1. ordered Hf0.5Zr0.5O2 (Pc, No. 7), F_{O}-Ga_{Hf}, ordered alloy: PBE0 binding energy (positive if they attract) (F_O(+1) + Ga_Hf(0) → F_O–Ga_Hf(+1)) 0.27 eV, binding energy (positive if they attract) (F_O(+1) + Ga_Hf(-1) → F_O–Ga_Hf(0)) 0.48 eV
2. Ti8Ru13Ge7 (Cm), neutral Ti vacancy, Ti-rich: r2SCAN meta-GGA formation energy 0.1 eV
3. Cu2 O3 Si1 (Imm2, No. 44): r2SCAN meta-GGA (remark: signs depend on the cell's orientation) second-harmonic coefficient (d31) 10.0 pm/V, second-harmonic coefficient (d32) 3.90 pm/V, second-harmonic coefficient (d33) -3.33 pm/V
4. K4 Se9 Ta2 (P-1, No. 2), neutral V_{Ta} center: r2SCAN meta-GGA change of the net moment by a vacancy 1 μB
5. ordered Y2NBr1.5Cl1.5 (Cm, No. 8): PET-OMAD-S (machine-learned potential) transverse speed of sound in a polycrystal 1.680 km/s, elastic Debye temperature 191.4 K
6. Rb2N3I (P4/mbm), Te substituting for I, 1 in 8: HSE06 hybrid DFT theoretical widest gap near the Fermi level 2.968 eV, theoretical gap between filled and empty levels 1.342 eV, net spin moment of the cell 1 μB
7. SmCuP2 (I4/mmm): HSE06 hybrid DFT undoped Seebeck coefficient with scattering by density of states (300 K) -6 μV/K, undoped Seebeck coefficient with scattering by density of states (600 K) -16 μV/K, undoped Seebeck coefficient with scattering by density of states (900 K) -25 μV/K
8. Ba1 O8 Pd1 V2 (P-3, No. 147): r2SCAN meta-GGA static dielectric constant 12
9. Ag1 Cu1 Ge1 Hg1 Se4 (Ama2, No. 40): PET-OMat-S (machine-learned potential) volume 26 Å³/atom
10. Ba1 C1 O3 (R3m, No. 160): HSE06 hybrid DFT electronic permittivity 2.70, refractive index 1.64, birefringence 0.178, reflectance below the gap 0.059, electronic polarisability 6.46 Å³ per formula unit [expt.: Ba1 C1 O3 (witherite, Pnma): refractive index = 1.6 (powder, pigment, direction-averaged), size of the birefringence = 0.148 (single crystal, at 589 nm)]
11. K1 La1 Se2 (R-3m, No. 166): r2SCAN+rVV10 shifted to the HSE06 gap onset of direct absorption at 1 per μm 3.41 eV, theoretical onset above band gap 0.42 eV, onset of direct absorption at 10 per μm 3.51 eV, direct absorption at 589 nm 0.00 per μm, efficiency of an ideal solar cell 0.5 μm thick by direct absorption 1.4 %
12. MgSnO3 (R3c), interstitial O, in the growth that favours it most: r2SCAN with HSE06 band edges formation energy with Fermi level in mid gap 3.48 eV
13. cubic RbCl(100) covered by cubic PbSe(100): r2SCAN+rVV10 work of separation 0.27 J/m², shortest distance across 3.18 Å, interface dipole 0.46 eV
14. Am1 Br1 O1 (P4/nmm, No. 129): MS-B86bl magnetic moment 2.0 μB/atom
15. K3Zn2F7 (I4/mmm), Ba on K's site, site 2a at 0 0 0, in the growth that favours it most: r2SCAN with HSE06 band edges (remark: further charges may be stable) formation energy with Fermi level at valence band top (charge +1) -3.93 eV
16. Al1 Ga4 Ni1 (I4/mcm, No. 140): r2SCAN meta-GGA electrons per atom (filled shells, Ni 3d) 8.8, band centre from the Fermi level (filled shells, Ni 3d) -2.72 eV, electrons per atom (filled shells, Ga 4s) 1.1, band centre from the Fermi level (filled shells, Ga 4s) -6.28 eV, electrons per atom (filled shells, Ga 4p) 2.1, band centre from the Fermi level (filled shells, Ga 4p) -4.25 eV